Calculated properties

At the r²SCAN+rVV10 level, Cr2VTe4 (C2/m) shows a formation energy per atom of -0.51 eV per atom.

At the r²SCAN+SOC level, Cr2Ni9Al (P4/mmm, no. 123) shows a spin magnetization μ₀M of 0.31 T.

According to rMS-RPBEl, SrPtAl2Si (I4mm) has a near-Fermi-level density of states (DOS, window half-width ≈ 0.2 eV) of 0.356 states/eV per atom.

According to r²SCAN, a Sc4Pd2In5(102) slab (P2/m, no. 10) has a work function φ of 4.15 eV.

At the r²SCAN+rVV10 level, FrEuPS4 (P21/m, no. 11) shows an E_hull of 0.0 meV atom⁻¹, a mass density of 4.60 g/cc and a formation energy with SOC of -1.373 eV per atom.

At the r²SCAN level, Hf2RhAu (C2/m) shows a Fermi-level DOS projected onto Hf 5d orbitals (per eV per Hf atom) of 0.64, a Fermi-level DOS projected onto Rh 4d orbitals (per eV per Rh atom) of 0.21 and a Fermi-level DOS projected onto Au 5d orbitals (per eV per Au atom) of 0.058.

At the r²SCAN level, amorphous Sn55Al36Ge9 oxide (remark: a learned potential made the glass) shows a zero-frequency dielectric constant of 12.1.

According to r²SCAN, NiPt3Ge4 (Pm, no. 6) has a Ni 3d PDOS per atom integrated over occupied states of 8.9, a Ni 3d-band center vs. E_F (occupied states) of -2.36 eV, a Pt 5d PDOS per atom integrated over occupied states of 8.9, a Pt 5d-band center vs. E_F (occupied states) of -4.41 eV, a Ge 4s PDOS per atom integrated over occupied states of 1.5 and a Ge 4s-band center vs. E_F (occupied states) of -9.40 eV.

According to r²SCAN, CaIn7 (Fm-3m, no. 225) has a compression modulus of 42 GPa.

According to r²SCAN, Mg3HfZr3 (P63/m, no. 176) has a compression modulus of 73 GPa.

At the r²SCAN+rVV10 level, NaAcO2 (P21/c, no. 14) shows a compression modulus of 94 GPa.

According to r²SCAN+U, chromium(III) sulphate (P21/c, no. 14) has a ΔE to next VB (same spin) of 0.00 eV.

According to GAM, YGe (P21/m, no. 11) has a near-Fermi-level density of states (DOS, window half-width ≈ 0.4 eV) of 0.501 states/eV per atom.

At the r²SCAN level, Y6Au5Zn (Cmmm, no. 65) shows a Fermi-level density of states g(E_F) in the presence of SOC of 0.51 per eV per atom.

According to r²SCAN, MgAl2Si2 (P-3m1) has an intraband plasma frequency Ω_p of 1.9 eV, an rms Fermi velocity of 0.44 ×10⁶ m/s, an ω_log of 18 meV, a coupling-weighted RMS phonon energy of 26 meV, an Eliashberg function moment 2∫ω α²F(ω) dω of 180 meV² and a phonon energy at which the cumulative electron-phonon coupling λ(ω) reaches half its total of 18 meV.

At the r²SCAN level, ScHfRuZn (P4mm, no. 99) shows a real dielectric function ε_1(633 nm) of 6.3 and a dielectric loss factor ε″ at 633 nm wavelength of 24.

According to r²SCAN, Mg4RuIrSn2 (P-6m2, no. 187) has an unscreened Drude plasma frequency ħω_p of 4.60 eV, a minimum principal-axis bare plasma energy ħω_p,min of 2.97 eV, a lowest plasmon energy ħω_pl of 14.19 eV, a Q_LSP (−ε′/ε″) at 633 nm of 0.13, a total solar absorptance of an opaque surface of 47 % and a daylight transmittance of a 10 nm film of 39 %.

At the r²SCAN level, sodium plumbite (Pbcn, no. 60) (300 K) shows a force from third-order IFCs as % of that from second-order IFCs at classical thermal displacements of 23, a four-phonon scattering as a percentage of all scattering of heat-carrying phonons of 17 and an off-diagonal contribution to lattice thermal conductivity in percent of 26.

According to a dielectric-dependent hybrid+SOC, the β-Ga2O3–β-Al0.5In0.25Ga1.25O3 heterointerface, (001) orientation, at the in-plane lattice constant of β-Al0.25Ga1.75O3 has a conduction-band offset (β-Al0.5In0.25Ga1.25O3 minus β-Ga2O3) of 0.168 eV, a theoretical E_g(β-Ga2O3) of 5.102 eV and a theoretical E_g(β-Al0.5In0.25Ga1.25O3) of 5.204 eV.

According to optB88-vdW, ZrPt3 (I4/mmm, no. 139) has a near-Fermi-level density of states (DOS, window half-width ≈ 0.2 eV) of 0.435 states/eV per atom, a Fermi velocity averaged over the Fermi surface of 4.371 10⁵ m/s, a Hill-averaged shear modulus G_H of 88.38 GPa, an E_VRH of 233.6 GPa, a C11 of 289.2 GPa and a C12 of 178.0 GPa.

At the r²SCAN+rVV10 level, C13H12O4 (P21) shows a compression modulus of 13 GPa.

According to r²SCAN+U, Na2SrVO(PO4)2 (Pnma, no. 62) has a hole effective density of states (Nv) at 300 K of 7.8e+20 per cm³, a ΔE to next VB (same spin) of 0.00 eV and an absolute VBM↑–VBM↓ separation of 1.05 eV.

At the r²SCAN level, the 189Os Mössbauer spectrum of EuRuOsP2 (I-4m2) shows a δ(Os) relative to the ¹⁸⁹Ir source of 0.56 mm/s.

At the r²SCAN level, substitutional Ge on the Si site at the Er3Si5(0001)/Si(111) interface (1.3 × 10¹⁴ atoms per square centimeter) (remark: an idealized interface; this method failed its lab check) shows a dopant segregation energy (interface minus Si bulk) of -0.14 eV, a segregation energy from bulk Er3Si5 of -0.01 eV, a transfer energy from bulk Si to bulk Er3Si5 of -0.13 eV and an electron barrier change due to interface doping, Φ_Bn(doped) − Φ_Bn(clean) of -0.01 eV.